Computed values

Within r2SCAN+rVV10, Tl4CePm3S8 [R-3m, no. 166] is found to have a Ce local moment (Pm 4f moments not included) of 0.99 Bohr magnetons.